Computed values

gadolinium orthoferrite perovskite was studied in rVV10 (remark: in its own antiferromagnetic order), where its magnetic moment equals 0.00 μB per formula unit.

praseodymium indate perovskite was studied in r²SCAN+rVV10 (remark: 4f moments left out), where its magnetic moment equals 0.00 μB per formula unit.